First-principles data

Q: What does PBEsol give for Mg4AsPN6 [Cm]?
A: The unit-cell volume is 274.3 Å³, the number of formula units Z is 2 and the volume per atom is 11.43 Å³.